DFT results

When PtP in R-3m is calculated with rev-vdW-DF2, the volume of the conventional unit cell (hexagonal axes) is 199.0 Å³ and the number of formula units Z is 6.